Computed values

Compound, Space group, Theory, D(EF) [per eV per atom]
Mn4FeRh5, P4/mmm, r²SCAN, 0.63
Pd2Cu2Au5, P-1, r²SCAN, 0.28